First-principles data

Co₃Pt₆Cu₂Ni in C2/m, No. 12 / GGA-PBEsol / unit cell volume 316.1 Å³ / number of atoms in the cell 24
Ac4Bi3Po in R-3m / r2SCAN+rVV10 / unit cell volume (hexagonal axes, Z = 3) 967.0 Å³ / volume per atom 40.29 Å³
Ti₂AlC MAX phase / r²SCAN / unit cell volume (Z = 2) 111.0 Å³
Ni₄₇Cu₁₆In in I4/mmm, No. 139 / r²SCAN / unit cell volume 1386 Å³ / number of atoms in the cell 128 / volume per atom 10.83 Å³
B20 CoGe in P2₁3, No. 198 / vdW-DF / unit cell volume 106.6 Å³ / number of atoms in the cell 8
KBiO₂ in C2/c, No. 15 / HSE06 / unit cell volume (16 atoms) 315.2 Å³ / volume per atom 19.70 Å³
KH₃Se₂O₆ in Pbcn, No. 60 / vdW-DF3-opt2 / unit cell volume 614.4 Å³ / number of atoms in the cell 48
SnGeS₂ in Pmn2₁, No. 31 / LDA / unit cell volume 167.8 Å³ / number of atoms in the cell 8